Calculated properties

- CsCuF4 [No. 140]: HSE06 unit cell volume 500.9 Å³, number of atoms in the cell 24
- NiCu2Ag [No. 10]: EAM (force field) unit cell volume (Z = 2) 106.7 Å³
- cubic K2SiF6 [Fm-3m]: BLYP unit cell volume 540.4 Å³, number of atoms in the cell 36
- Nb2C [No. 164]: PBEsol unit cell volume 41.44 Å³, number of formula units Z 1